[r2SCAN with HSE06 band edges] Ba₂Mg(BO₃)₂ [R3̄m], F-on-O substitution (F_O), at the chemical potential limit most favorable to the defect: defect formation energy with E_F halfway between the VBM and CBM = 1.18 eV